PET-OMat-S (machine-learned potential) gives Ta2K2SeS3 in #156 a volume of the conventional unit cell of 167.0 Å³ and a number of formula units Z of 1.
PBEsol gives InZn2Gd2 in #127 a unit cell volume (Z = 2) of 222.6 Å³ and a volume per atom of 22.26 Å³.
r2SCAN gives Mn2Lu2O3Se2 in #139 (remark: not the ground state; doubtful) a unit cell volume of 295.9 Å³ and a number of atoms in the cell of 18.
PBE gives Pb6HgZnSe8 in P2/m a unit cell volume (16 atoms) of 471.9 Å³ and a volume per atom of 29.49 Å³.
r2SCAN gives Hg2Au2Ba3Sb4 in #164 a cell volume (11 atoms) of 351.3 Å³.
r²SCAN+rVV10 predicts that Ti4GaO2S in P-6m2 has a unit-cell volume of 98.42 Å³ and a number of formula units Z of 1.
PBE predicts that SrPbHfRuO6 in Pmmm has a volume of the unit cell of 133.7 Å³ and a number of formula units Z of 1.
PET-MAD-S 1.6 (machine-learned potential) gives Ti2ZrBa3O9 in #35 a cell volume V (30 atoms) of 409.2 Å³ and a volume per atom of 13.64 Å³.
PET-OMat-S (machine-learned potential) gives Ba2HfTe4 in I4/mmm a unit-cell volume of 545.2 Å³ and a number of formula units Z of 2.
r2SCAN predicts that Zr2Sc2GeS8 in #12 has a volume of the conventional unit cell (Z = 2) of 598.5 Å³ and a volume per atom of 23.02 Å³.
r2SCAN predicts that InZn2 in I4/mmm has a unit cell volume of 109.4 Å³ and a number of formula units Z of 2.
WC gives SnCa in #63 a cell volume V (Z = 4) of 236.5 Å³.
PET-OMAD-S (machine-learned potential) gives PbInTe2 in #166 a unit-cell volume (hexagonal axes, Z = 3) of 371.9 Å³ and a volume per atom of 30.99 Å³.
r²SCAN+rVV10 gives AmAgRaS3 in #12 a unit cell volume of 620.6 Å³ and a number of atoms in the cell of 24.
PET-OMAD-S (machine-learned potential) predicts that Co5NbTa2Ti2 in #123 has a cell volume V (Z = 1) of 131.9 Å³.
LDA gives InB4NSb4 in #160 a volume of the conventional unit cell (hexagonal axes) of 516.3 Å³ and a number of atoms in the cell of 30.